Calculated properties

rhombohedral MgS4TeZn4 (space group R3m, No. 160)
functional: LDA
unit cell volume (hexagonal axes): 631.6 Å³
number of formula units Z: 3

orthorhombic Al2AsIn8PSb8 (space group C222, No. 21)
functional: HSE06
volume of the unit cell: 1286 Å³
number of atoms in the cell: 40
volume per atom: 32.14 Å³

monoclinic As5Hf2PY4 (space group Cm, No. 8)
functional: PBEsol
unit-cell volume: 520.0 Å³
number of formula units Z: 2

Ba3Zn11 (space group Immm)
functional: HSE06
unit cell volume (28 atoms): 635.9 Å³

L12 Pt3Y
functional: MS2
unit-cell volume (4 atoms): 67.16 Å³

tetragonal Ga2Ni3W (space group P4/mmm, No. 123)
functional: SevenNet-0 (machine-learned potential)
remark: doubtful: it relaxed to a cell whose proportions differ from the given one's by over 8%
unit cell volume: 75.79 Å³
number of formula units Z: 1

orthorhombic CeHgO3Rb (space group Pmmn, No. 59)
functional: r2SCAN
conventional cell volume: 1370 Å³
number of formula units Z: 12

trigonal GaInTe2 (space group P3m1, No. 156)
functional: LDA
unit cell volume: 506.5 Å³
number of formula units Z: 4
volume per atom: 31.66 Å³